- B2 IrAl, point defect Sc$_{\mathrm{Ir}}$, 1 in 16: r2SCAN+D3(BJ) ΔE$_{sub}$ 2.03 eV
- spinel ZnCr$_2$Se$_4$: DFT (r2SCAN) ΔH$_f$ -0.87 eV/atom
- Sc$_2$SnGe (C2/m, No. 12): DFT (r2SCAN) density 5.46 g/cm3, energy relative to the most stable decomposition products 40 meV per atom, atomization energy per atom 4.55 eV/atom, DOS(E$_F$) 0.59 per eV per atom
- VTe$_2$ (P6$_3$mc, No. 186): r2SCAN+D3(BJ) (remark: without LO-TO splitting) maximum zone-center phonon frequency (no LO-TO splitting) 267 1/cm
- Tl$_6$Fe$_3$Br$_{14}$ (P1, No. 1): r2SCAN+U+rVV10 nearest-neighbour Fe–Br distance 2.34 Å, nearest-neighbour Tl–Br distance 3.12 Å
- SrCa$_2$Mg$_9$ (R$\bar{3}$m, No. 166): DFT (r2SCAN) width of the hyperbolic region 0.00 eV, mean ε2 over 800–2500 nm (interband only, no Drude term) 40
- Eu$_2$(C$_2$O$_4$)(HPO$_3$)$_2$·4H$_2$O (P$\bar{1}$, No. 2): DFT (r2SCAN) number of electrons in occupied 2p states per C atom 1.9, centroid of the occupied C 2p PDOS (E$_{VBM}$ = 0) -6.20 eV, number of electrons in occupied 3p states per P atom 1.4, centroid of the occupied P 3p PDOS (E$_{VBM}$ = 0) -5.06 eV, number of electrons in occupied 2p states per O atom 4.9, centroid of the occupied O 2p PDOS (E$_{VBM}$ = 0) -2.87 eV
- PtAu$_3$ (C2/m, No. 12), +1.2% biaxial strain in the (001) plane: DFT (r2SCAN) lowest zone-center optical phonon frequency (negative if imaginary) 53.87 1/cm